DFT results

According to r²SCAN, PtAu<sub>6</sub>Zn<sub>10</sub> (P-31m) has a states at the Fermi level per eV per atom of its element (Pt 5d) of 0.20, a states at the Fermi level per eV per atom of its element (Au 5d) of 0.046 and a states at the Fermi level per eV per atom of its element (Zn 3d) of 0.005.
According to r2SCAN+U, Ba<sub>2</sub>YTi<sub>3</sub>O<sub>8</sub> (P4/mmm) has a resistivity times mean free path along worst axis of 272 ×10⁻¹⁶ Ω m².
According to r2SCAN+SOC, HgAs2 (P-3m1) (remark: The undoped crystal's own electrons and holes change the coefficient by 10 μV/K or more up to 10¹⁸ per cm³ at 300 K, up to 10¹⁹ at 600 K and up to 10²⁰ at 900 K, and the second set's often at heavier doping and lower temperature too. Those values, of which some even have their sign reversed, hang on the gap, and on giving electrons and holes the same relaxation time. r2SCAN usually makes a gap too narrow. HSE06 gives these bands a gap of 0.26 eV) has a undoped Seebeck coefficient with scattering by density of states (300 K) of -106 μV/K, a undoped Seebeck coefficient with scattering by density of states (600 K) of -63 μV/K and a undoped Seebeck coefficient with scattering by density of states (900 K) of -38 μV/K.
At the HSE06+SOC level, holes in the valence band of BaTe<sub>3</sub>O<sub>8</sub> (C2/c) shows a highest power factor over relaxation time (300 K) of 12 ×10¹⁰ W/(m K² s), a highest power factor over relaxation time (600 K) of 20 ×10¹⁰ W/(m K² s) and a highest power factor over relaxation time (900 K) of 22 ×10¹⁰ W/(m K² s).
According to r2SCAN+SOC, holes in the valence band of silver niobium oxide (Cmcm) (remark: The undoped crystal's own electrons and holes change the coefficient by 10 μV/K or more up to 10¹⁸ per cm³ at 900 K, and the second set's often at heavier doping and lower temperature too. Those values hang on the gap, and on giving electrons and holes the same relaxation time. r2SCAN usually makes a gap too narrow. HSE06 gives these bands a gap of 2.36 eV) has a highest power factor over relaxation time (300 K) of 18 ×10¹⁰ W/(m K² s), a highest power factor over relaxation time (600 K) of 28 ×10¹⁰ W/(m K² s) and a highest power factor over relaxation time (900 K) of 28 ×10¹⁰ W/(m K² s).
According to r2SCAN+U, PaNbMoO<sub>6</sub> (P-31c) has a sizes of spin moments (with spin-orbit coupling, Pa) of 0.14 μB, a sizes of spin moments (with spin-orbit coupling, Nb) of 0.34 μB and a sizes of spin moments (with spin-orbit coupling, Mo) of 1.82 μB.
According to r²SCAN, Cd2V2O7 (C2/m) has a computed least direct gap of 3.08 eV.
At the r²SCAN level, Nb<sub>2</sub>Fe<sub>3</sub>Cu (P6<sub>3</sub>/mmc) shows a resistivity times mean free path along worst axis of 19.1 ×10⁻¹⁶ Ω m².
According to rVV10, a 2D slab of nickel disulphide (P2<sub>1</sub>/c) (4 layers thick) has a cleavage energy of 0.5 J/m2.
According to r²SCAN, Ag8SiS6 (Pna21) has a formation energy of -0.3 eV/atom.
According to r²SCAN, Gd<sub>4</sub>Zr<sub>3</sub>O<sub>12</sub> (P1) has an electron effective mass of 3.10 m_e.
According to r²SCAN, a Fe substitutional on Sn in CsRbSnI<sub>6</sub> (F-43m) (1 in every 4 substituted) has a lattice constant a of 11.68 Å, a mean distance from the doped site to its 6 nearest neighbours of 2.768 Å and a change in volume per atom of -2.432 %.
At the r²SCAN level, InHfSbO<sub>6</sub> (P-31c) shows a field gradient Vzz (O) of 8.75 ×10²¹ V/m², a field gradient's asymmetry (O) of 0.73, a quadrupole coupling size (O) of 5.42 MHz and a highest NQR line (O) of 1.50 MHz.
According to r²SCAN, TmTiO3Cl (C2/m) (remark: 4f levels left out) has an energy above hull of 0.0 meV/atom and a density of 5.75 g/cm³.
According to r²SCAN, double perovskite Ca<sub>2</sub>InSbO<sub>6</sub> has a volume of 12 Å³/atom.
According to r²SCAN, CaY<sub>2</sub>Sn<sub>2</sub> (P4/mbm) has a field gradient Vzz (Y) of 2.28 ×10²¹ V/m², a field gradient's asymmetry (Y) of 0.26, a field gradient Vzz (Ca) of 0.45 ×10²¹ V/m², a field gradient's asymmetry (Ca) of 0.00, a quadrupole coupling size (Ca) of 0.449 MHz and a highest NQR line (Ca) of 0.096 MHz.
At the r²SCAN level, K<sub>2</sub>SiH<sub>5</sub>F (I4mm) shows an energy above hull of 0.0 meV/atom, a cohesive energy of 2.89 eV/atom and a density of 1.80 g/cm³.
At the r²SCAN level, Mn<sub>5</sub>Pd<sub>6</sub>Zn (Immm) shows a states at the Fermi level per eV per atom of its element (Mn 3d) of 0.063, a states at the Fermi level per eV per atom of its element (Pd 4d) of 0.037 and a states at the Fermi level per eV per atom of its element (Zn 3d) of 0.002.
According to r²SCAN, the AlP(110)–TiAl<sub>3</sub> interface has an interface energy of 1.40 J/m².
At the r2SCAN+rVV10 level, C<sub>12</sub>H<sub>18</sub>F<sub>12</sub>FeN<sub>6</sub>Sb<sub>2</sub> (R-3) shows an electrons per atom (filled shells, C 2p) of 2.7, a band centre from the valence band top (filled shells, C 2p) of -5.57 eV, an electrons per atom (filled shells, N 2p) of 3.6, a band centre from the valence band top (filled shells, N 2p) of -4.76 eV, an electrons per atom (filled shells, H 1s) of 0.6 and a band centre from the valence band top (filled shells, H 1s) of -5.81 eV.
At the r²SCAN level, Ta3Mn2Ru (P4/mmm) shows a unscreened plasma energy of free electrons of 4.03 eV, a least unscreened plasma energy over polarisations of 3.37 eV, a lowest plasmon of 17.02 eV, a sunlight absorbed by an opaque piece of 45 %, a daylight through a 10 nm film of 13 % and a width of hyperbolic range of 0.00 eV.
At the r²SCAN level, La2Pd4Pt2P (I4/mmm) shows a mean interband ε2 from 800 to 2500 nm of 30.
According to r2SCAN+rVV10, La<sub>3</sub>PSe<sub>2</sub> (C2/c) has a formation energy of -2.2 eV/atom.
At the TASK level, Cs<sub>5</sub>AuCl<sub>4</sub> (I4/mmm) (in the unit cell of Cs<sub>5</sub>AuBr<sub>4</sub>) shows a computed band gap of 4.8 eV.
At the r²SCAN level, the (10-1) surface plane of Al<sub>4</sub>SnO<sub>8</sub> (P-1) (on: cation) (remark: with the H2O split) shows an adsorption energy of H2O on a metal or metalloid ion of -1.70 eV.
At the r2SCAN with HSE06 band edges level, a N substitutional on S in MgZnS<sub>2</sub> (P-4m2) shows a zero phonon line (electron capture at charge 0) of 2.87 eV.
At the WC level, Rh (R-3m) (at 3 GPa) shows a density of states within about 0.2 eV of the Fermi level of 1.518 states/eV per atom and a mean Fermi velocity of 4.030 10⁵ m/s.
According to r2SCAN+rVV10, the 119Sn Mössbauer spectrum of YAuSnTe3 (Cmcm) has an isomer shift against CaSnO3 or SnO2 (Sn) of 3.69 mm/s, a quadrupole splitting (Sn) of -0.38 mm/s, a field gradient Vzz (Sn) of 4.46 ×10²¹ V/m² and a field gradient's asymmetry (Sn) of 0.37.
At the r²SCAN level, CsSiH (P2<sub>1</sub>/m) shows a lowest optical phonon at the zone centre (negative if imaginary) of 50.25 cm⁻¹.
According to r²SCAN, PtScTaO<sub>6</sub> (P4<sub>2</sub>nm) (temp. 300 K) has a median free path (heat carriers) of 110 nm, a median speed (heat carriers) of 3.1 km/s and a median lifetime (heat carriers) of 26 ps.
According to SCAN, Sc2Ti3N4 (P-3m1) has a density of states within about 0.2 eV of the Fermi level of 0.417 states/eV per atom.
At the HSE level, electrons in the conduction band of hexagonal dysprosium(III) hydride shows a Seebeck coefficient at 600 K (doping 1e+18 per cm³) of -56 μV/K, a Seebeck coefficient at 600 K (doping 1e+19 per cm³) of -245 μV/K and a Seebeck coefficient at 600 K (doping 1e+20 per cm³) of -106 μV/K.